DFT results

monoclinic Na2LiNp3Se6 (C2/m) by r2SCAN+rVV10 → sizes of spin moments (with spin-orbit coupling, Np) 3.60 μB, net spin moment (with spin-orbit coupling) 11.63 μB per formula unit
tetragonal Y4Ru3In (P4/mmm) by DFT-r2SCAN → field gradient Vzz (Y) -1.81 ×10²¹ V/m², field gradient's asymmetry (Y) 0.42, field gradient Vzz (In) -1.69 ×10²¹ V/m², field gradient's asymmetry (In) 0.00, quadrupole coupling size (In) 31.6 MHz, highest NQR line (In) 5.27 MHz